Calculated properties

At the PBEsol level, ZrNbFe4 [F-43m, cubic] shows a magnetic moment per formula unit of 5.52 μB.

According to r2SCAN+rVV10, Ba7NiBi2 [Cmc21] has a magnetic moment per formula unit of 0.00 μB.

According to PBEsol, K2MoAgBr6 [Fm-3m, cubic] (remark: another spin order may be lower) has a magnetic moment per formula unit of 3.0 μB.

At the PBEsol level, Ga2MnWO8 [Cmmm, orthorhombic] (remark: other calculations of this phase find no net moment) shows a magnetic moment per formula unit of 3.0 μB.

According to LDA, V2Fe [I4/mmm, tetragonal] has a magnetic moment per formula unit of 0.09 μB.

At the r2SCAN level, Zr26RuO54 [Fm-3m, cubic] shows a magnetic moment per formula unit of 0.00 μB.

According to r2SCAN, Fe5Sb4 [I4/m, tetragonal] has a magnetic moment per formula unit of 11.18 μB.

At the LAK level, Rb2MoOCl5 [I4mm, tetragonal] (remark: other calculations of this phase find no net moment) shows a magnetic moment per formula unit of 1.00 μB.

According to PBE+U, Na4BaGdSi8 [Ima2, orthorhombic] (remark: another spin order may be lower) has a magnetic moment per formula unit of 7.94 μB.

At the PBE level, Bi2O3 [P42/nmc, tetragonal] shows a magnetic moment per formula unit of 0.00 μB.

According to HSE06, RbBaLuF6 [P-6, hexagonal] has a magnetic moment per formula unit of 0.00 μB.

At the r2SCAN+rVV10 level, Ag3AsS4 [Pmn21, orthorhombic] shows a magnetic moment per formula unit of 0.00 μB.

According to r2SCAN+U, Cs2NaAlBr6 [Fm-3m, cubic] has a magnetic moment per formula unit of 0.00 μB.

According to r2SCAN, Gd2VO4(AsO4) [I-4m2] (remark: the magnetic order is undecided) has a magnetic moment per formula unit of 0.00 μB.

According to r2SCAN, YAl4N5 [Pca21, orthorhombic] has a magnetic moment per formula unit of 0.00 μB.

According to r2SCAN, CeRhIn5 [P4/mmm] (remark: other calculations of this phase find no net moment) has a magnetic moment per formula unit of 1.04 μB.

According to r2SCAN, Pt5SbTe3Se [R3m, rhombohedral] has a magnetic moment per formula unit of 0.00 μB.

According to r2SCAN+rVV10, Zn2In2S5 [P3m1, trigonal] has a magnetic moment per formula unit of 0.00 μB.

According to r2SCAN, PtGe [P63/mmc, hexagonal] has a magnetic moment per formula unit of 0.00 μB.

At the r2SCAN+rVV10 level, Ni2GeTe5 [Pm, monoclinic] shows a magnetic moment per formula unit of 0.00 μB.

According to PBEsol, HfTiNb3Tc [P4mm, tetragonal] has a magnetic moment per formula unit of 0.00 μB.

At the r2SCAN level, Rh4Ga5 [C2/m] shows a magnetic moment per formula unit of 0.00 μB.

According to PBEsol, MnWV4 [I-4m2, tetragonal] (remark: another spin order may be lower) has a magnetic moment per formula unit of 1.74 μB.

According to r2SCAN+rVV10, HgBiAs [P3m1, trigonal] has a magnetic moment per formula unit of 0.00 μB.